Crystal	Space group	System	Method	Remark	Result
hexagonal MnPt3	#194	(0001) facet, 9.0 Å film	DFT-PBEsol	-	avg. NN distance rNN 2.711 Å; distance between the top and bottom atomic planes of the slab 6.754 Å; minimum atomic pair distance r_min 2.680 Å
amorphous Si0.44C0.56 (2.352 g/cc)	-	-	r2SCAN+rVV10	a learned potential made the glass	harmonic specific heat at 100 K 0.178 J/(g K); harmonic specific heat at 150 K 0.355 J/(g K); harmonic specific heat at 200 K 0.521 J/(g K); harmonic specific heat at 250 K 0.662 J/(g K); harmonic specific heat at 300 K 0.777 J/(g K); harmonic specific heat at 400 K 0.941 J/(g K)
monoclinic In7GaO12	#15	Mg_{Ga}	r2SCAN with HSE06 band edges	-	(0/-) thermodynamic transition level above the valence band edge 0.87 eV; (0/-) thermodynamic transition level below the conduction band edge 1.79 eV
tetragonal Ba2AgSbO6	#87	Vac_{O}^0 (5-fold site), 50-atom cell, from the pure elements	DFT-r2SCAN	-	energy of formation 1.39 eV